1. YbGa$_{2}$Se$_{4}$ in No. 66: r²SCAN+rVV10 elastic constant (C44) 12.4 GPa, elastic constant (C55) 26.4 GPa, elastic constant (C66) 28.3 GPa
2. CoVO$_{4}$ in No. 13: r²SCAN+U formation energy -1.78 eV per atom
3. CrPaTe$_{4}$ in No. 12: r²SCAN+rVV10 shifted to the HSE06 gap refractive index at long wavelengths 3.38, electronic permittivity 11.4, refractive index at 589 nm 4.00, birefringence at long wavelengths 0.557, birefringence at 589 nm 0.898, onset of direct absorption at 1 per μm 1.47 eV
4. trigonal BiF$_{3}$, (0001) surface, 3.6 Å film: PBEsol surface electron affinity 4.68 eV
5. CaH2P2O7 in C2/c: r2SCAN energy above hull 0.0 meV/atom, cohesive energy 5.11 eV/atom, density 2.50 g/cm³
6. YPdCu in No. 51, (111) surface: r2SCAN surface energy 1.09 J/m²
7. Zr$_{2}$TaNbGe$_{2}$ in No. 71, +3% biaxial strain in the (001) plane, other dimensions held: HSE06 calculated band gap 0.00 eV
8. ScMgAg$_{4}$ in No. 65: r2SCAN quadrupole coupling size (Mg) 2.99 MHz, highest NQR line (Mg) 0.881 MHz
9. SrCu2Ga in P63/mmc: r2SCAN states at the Fermi level per eV per atom of its element (Sr 4d) 0.44, states at the Fermi level per eV per atom of its element (Cu 3d) 0.11, states at the Fermi level per eV per atom of its element (Ga 4s) 0.037, states at the Fermi level per eV per atom of its element (Ga 4p) 0.62
10. Sc$_{2}$TeO$_{6}$ in No. 150, hole-type charge carriers: HSE06 + spin-orbit coupling (remark: The holes are so heavy that they may hop rather than move in bands, which the calculation assumes) highest power factor over relaxation time (300 K) 6.0 ×10¹⁰ W/(m K² s), highest power factor over relaxation time (600 K) 7.8 ×10¹⁰ W/(m K² s), highest power factor over relaxation time (900 K) 8.5 ×10¹⁰ W/(m K² s)
11. Pm-3m ScPt(110) on top of Cmcm SrSn(010): r²SCAN+rVV10 work of separation 1.51 J/m², shortest distance across 2.99 Å, contact potential 1.66 eV
12. CuAg$_{8}$Zn$_{2}$ in No. 12: r2SCAN reflectance (450 nm) 67 %, reflectance (550 nm) 89 %, reflectance (633 nm) 94 %, reflectance (650 nm) 94 %
13. LaCuSb$_{2}$ in No. 129: r²SCAN+rVV10 states at the Fermi level per eV per atom of its element (La 5d) 0.27, states at the Fermi level per eV per atom of its element (La 4f) 0.11, states at the Fermi level per eV per atom of its element (Cu 3d) 0.12, states at the Fermi level per eV per atom of its element (Sb 5s) 0.027, states at the Fermi level per eV per atom of its element (Sb 5p) 0.41
14. La$_{6}$Se$_{5}$ in No. 12: r²SCAN+rVV10 plasma frequency 2.64 eV, rms Fermi velocity 3.67 ×10⁵ m/s, resistivity times mean free path 27.4 ×10⁻¹⁶ Ω m², lowest plasma frequency 2.22 eV, highest plasma frequency 2.98 eV, resistivity times mean free path along best axis 23.0 ×10⁻¹⁶ Ω m²
15. CoZn$_{7}$ in No. 225: r2SCAN states at the Fermi level per eV per atom of its element (Co 3d) 1.43, states at the Fermi level per eV per atom of its element (Zn 3d) 0.007
16. Bi$_{2}$Sb in No. 51, (011) surface: r²SCAN+rVV10 surface energy 0.34 J/m²
17. MoPt$_{2}$Cu in No. 123: r2SCAN mean Bader basin volume (Mo) 12.5 Å³, mean Bader basin volume (Pt) 17.0 Å³, mean Bader basin volume (Cu) 10.6 Å³
18. Ag$_{2}$CuPO$_{4}$ in No. 1: HSE06 + spin-orbit coupling undoped Seebeck coefficient (best conducting, 900 K) -692 μV/K, undoped Seebeck coefficient (second, 900 K) -576 μV/K, undoped Seebeck coefficient (third, 900 K) -616 μV/K
19. Rb$_{3}$Mo$_{2}$Cl$_{9}$ in No. 194: r²SCAN+U+rVV10 mean on site force constant (Rb) 20 N/m, mean on site force constant (Mo) 260 N/m, mean on site force constant (Cl) 78 N/m
20. La$_{5}$C$_{2}$I$_{9}$ in No. 2: HSE06 calculated least direct gap 2.00 eV, calculated band gap with spin-orbit coupling 1.99 eV, calculated least direct gap with spin-orbit coupling 1.99 eV
21. Pb$_{8}$O$_{3}$(B$_{2}$O$_{5}$)(BO$_{3}$)$_{2}$ in No. 41: HSE06 calculated least direct gap 3.61 eV, calculated band gap with spin-orbit coupling 3.45 eV, calculated least direct gap with spin-orbit coupling 3.45 eV
22. AgCuGa4 in P4/mmm, (101) surface, 3.4 Å film: EV93 work function 3.73 eV
23. Ga$_{2}$BiP in No. 122: r²SCAN+rVV10 electrons per atom (filled shells, Ga 4s) 1.1, band centre from the valence band top (filled shells, Ga 4s) -7.06 eV, electrons per atom (filled shells, Ga 4p) 1.9, electrons per atom (filled shells, Bi 6s) 1.5, band centre from the valence band top (filled shells, Bi 6s) -11.00 eV, electrons per atom (filled shells, Bi 6p) 3.3
24. CaPdZn$_{2}$ in No. 62: r2SCAN reflectance (450 nm) 55 %, reflectance (550 nm) 60 %, reflectance (633 nm) 65 %, reflectance (650 nm) 66 %